DFT results

| compound | symmetry | method | result |
|---|---|---|---|
| Zn5TeSe4 | I-4m2 | r2SCAN meta-GGA | average LO phonon energy 30 meV |
| HgCdTe2 | Pbcn | r2SCAN+rVV10 | electric field gradient V_zz at Cd 1.05 ×10²¹ V/m²; EFG asymmetry parameter η at the Cd site 0.07; electric field gradient V_zz at Te 33.3 ×10²¹ V/m²; EFG asymmetry parameter η at the Te site 0.43 |